DFT results

According to DFT-r2SCAN, C49 HfSi2 [Cmcm] has an inverse absorption coefficient α⁻¹ at 30.4 nm from time-dependent density functional theory of 15.4 nm, an inverse absorption coefficient α⁻¹ at 58.4 nm from time-dependent density functional theory of 58.2 nm, a 30.4 nm reflectivity calculated with time-dependent DFT of 0.75 % and a 58.4 nm reflectivity calculated with time-dependent DFT of 12.3 %.